Calculated properties

When Ir (111) bonded to AlF<sub>3</sub> (10−10) is calculated with r²SCAN+rVV10 with HSE06 band edges, the n-type Schottky barrier is 3.15 eV. We ran r²SCAN+U on Cu<sub>2</sub>Mo<sub>3</sub>O<sub>12</sub>Yb in P2<sub>1</sub>/m, #11 and found that its magnetization is 0.096 T and its spin polarisation P(E<sub>F</sub>) is -100 %.